Simulation summary

formula & symmetry & functional & result \\
\hline
MnCuZnGa & F-43m & r2SCAN meta-GGA & convex hull distance ΔE$_{hull}$ 82 meV/atom; cohesive energy (E$_{coh}$) 2.95 eV atom⁻¹; total DOS at the Fermi energy 0.39 per eV per atom; γ$_{band}$ 3.68 mJ/(mol K²); theoretical density 7.79 g/cm³ \\
Ni$_{6}$CaSb$_{4}$ & P$\bar{6}$m2 & r2SCAN meta-GGA & convex hull distance ΔE$_{hull}$ 92 meV/atom; cohesive energy (E$_{coh}$) 3.90 eV atom⁻¹; total DOS at the Fermi energy 0.46 per eV per atom; γ$_{band}$ 11.9 mJ/(mol K²); theoretical density 8.07 g/cm³; formation energy per atom including spin-orbit coupling -0.248 eV atom⁻¹ \\
Ga$_{3}$AgSc$_{2}$ & Pmm2 & r2SCAN meta-GGA & convex hull distance ΔE$_{hull}$ 7 meV/atom; cohesive energy (E$_{coh}$) 3.79 eV atom⁻¹; total DOS at the Fermi energy 0.51 per eV per atom; γ$_{band}$ 7.20 mJ/(mol K²); theoretical density 6.26 g/cm³ \\
CoLaGe$_{2}$ & Cmmm & r2SCAN meta-GGA & convex hull distance ΔE$_{hull}$ 25 meV/atom; cohesive energy (E$_{coh}$) 4.73 eV atom⁻¹; total DOS at the Fermi energy 0.38 per eV per atom; γ$_{band}$ 3.60 mJ/(mol K²); theoretical density 7.34 g/cm³ \\
LaFe3Al9 & C2/m & r2SCAN meta-GGA & convex hull distance ΔE$_{hull}$ 18 meV/atom; cohesive energy (E$_{coh}$) 4.18 eV atom⁻¹; total DOS at the Fermi energy 0.35 per eV per atom; γ$_{band}$ 10.8 mJ/(mol K²); theoretical density 4.49 g/cm³ \\
Rh$_{9}$V$_{2}$Ti & P4/mmm & r2SCAN meta-GGA & convex hull distance ΔE$_{hull}$ 0.0 meV/atom; cohesive energy (E$_{coh}$) 5.76 eV atom⁻¹; total DOS at the Fermi energy 0.55 per eV per atom; γ$_{band}$ 15.7 mJ/(mol K²); theoretical density 10.94 g/cm³ \\
Ta9Nb2 & C2/m & r2SCAN meta-GGA & convex hull distance ΔE$_{hull}$ 9 meV/atom; cohesive energy (E$_{coh}$) 7.68 eV atom⁻¹; total DOS at the Fermi energy 1.26 per eV per atom; γ$_{band}$ 32.6 mJ/(mol K²); theoretical density 15.18 g/cm³; formation energy per atom including spin-orbit coupling 0.000 eV atom⁻¹ \\
Au$_{5}$BaGe$_{2}$ & Immm & r2SCAN meta-GGA & convex hull distance ΔE$_{hull}$ 48 meV/atom; cohesive energy (E$_{coh}$) 3.70 eV atom⁻¹; total DOS at the Fermi energy 0.30 per eV per atom; γ$_{band}$ 5.68 mJ/(mol K²); theoretical density 12.27 g/cm³; formation energy per atom including spin-orbit coupling -0.338 eV atom⁻¹ \\